Calculated properties

- beta-AgVO3 (space group Cm), C on O's site, site 2a at 0.43 0 0.85, in equilibrium with the phases into which the crystal would decompose: r2SCAN with HSE06 band edges energy of formation for net charge +2 with the electron chemical potential at the VBM 3.33 eV, energy of formation for net charge +1 with the electron chemical potential at the VBM 4.73 eV, energy of formation for net charge -1 with the electron chemical potential at the VBM 8.93 eV, energy of formation for net charge -2 with the electron chemical potential at the VBM 11.29 eV